Calculated properties

compound, symmetry, case, experiment, theory, remark, result
orthorhombic tridymite (silicon(IV) oxide), C222_1, -2% [100] uniaxial strain, "SiO2 (amorphous): electron mass 0.5 m_e (film, tunnelling effective mass, thermally grown thin oxide, Fowler-Nordheim tunnelling)", DFT (PBEsol), -, electron effective mass m* 0.55 m0
Ga7Pd3, Im-3m, -, -, DFT (r2SCAN), -, interband imaginary permittivity ε″ at 3 eV 16; interband imaginary permittivity ε″ at 5 eV 5.8
Pm-3m YPd3 (100) on top of P4/nmm calcium hydride iodide (001), -, -, -, r2SCAN+rVV10 with HSE06 band edges, this method failed a lab check: a barrier's change between two metals on one substrate, ΦBn 1.25 eV; ΦBp 2.66 eV
EuMgPb, Pnma, -, -, DFT (r2SCAN), -, magnitude of the Mg quadrupole coupling constant 2.57 MHz; highest NQR transition frequency for Mg 0.759 MHz; Vzz(Pb) 20.9 ×10²¹ V/m²; (Vxx − Vyy)/Vzz at the Pb site 0.34
La2Pt3, Immm, -, -, DFT (r2SCAN), -, DOS(EF) (with SOC) 0.55 per eV per atom; cohesive energy with SOC 5.75 eV atom⁻¹
lithium (110) deposited on hafnium nitride (001), -, -, -, r2SCAN+rVV10, -, "work of separation 1.76 J/m2; effective work of adhesion min(W_sep, 2γ_metal) 1.10 J/m2; θc 0 degrees; film–substrate separation 2.18 Å"
AsRh3Y, I4mm, -, -, DFT (r2SCAN), -, free-carrier plasma frequency 3.43 eV; root mean square (RMS) electron velocity on the Fermi surface 4.18 ×10⁵ m/s; λ × ρ0 18.2 ×10⁻¹⁶ Ω m²; minimum plasma energy ħω_p 3.41 eV; largest principal plasma frequency 3.46 eV; ρ × λ (best axis) 17.9 ×10⁻¹⁶ Ω m²
NOScV, P4/mmm, using the LuVNO cell parameters, -, DFT (r2SCAN), -, magnetic moment per atom 0.00 μB per atom
corundum (aluminum(III) oxide), -, H interstitial complexed with a H interstitial (H_{i}–H_{i}), -, hybrid DFT (HSE06), a lower state of H_i–H_i(+3) may be missing, (+2/+3) CTL above the VBM 0.19 eV; (+2/+3) CTL below the CBM 7.91 eV
AsHgPd5, P4/mmm, -, -, DFT (r2SCAN), -, computed band gap Eg 0.00 eV
FeHMnO3, Pbca, -, -, r2SCAN+U+rVV10, -, density ρ 4.59 g/cm3; formation energy with respect to competing phases 43 meV per atom
Ni2S2Tl, I4/mmm, -, -, DFT (r2SCAN), -, average Bader volume per Tl atom 26.7 Å3; average Bader volume per Ni atom 11.3 Å3; average Bader volume per S atom 21.3 Å3
Br4InNa, P2_12_12_1, -, -, r2SCAN and r2SCAN+rVV10, signs depend on the cell's orientation, ionic contribution to the Pockels coefficient r63 -1.14 pm/V; ionic contribution to the Pockels coefficient r41 0.47 pm/V; ionic contribution to the Pockels coefficient r52 -0.80 pm/V
Al3N4Y, Cm, "Mg-for-Al substitution (Mg_{Al}), 2a position with (x, y, z) = (0.75, 0, 0.41)", -, hybrid DFT (HSE06), further charges may be stable, (-1/+1) CTL above the VBM 0.84 eV; (-1/+1) CTL below the CBM 2.90 eV
Gd2O3, -, "(11-20) film, about 7 Å thick, with Sc for the outermost Gd", -, DFT (r2SCAN), -, valence band maximum below the vacuum level 5.22 eV
GeHgSe, P2_1/m, -, -, DFT (PBEsol), -, unit cell dimension a 3.953 Å; lattice parameter b 3.952 Å; c-axis lattice parameter 8.935 Å; density ρ 8.380 g/cm3; average distance from each atom to its closest neighbor 2.676 Å; β (conventional cell) 90.19 degrees